Calculated properties

Calculations on RuGa on Si(001) with r²SCAN with HSE06 band edges (remark: this method failed its lab check) yield a φBn of 0.57 eV and a φBp of 0.55 eV.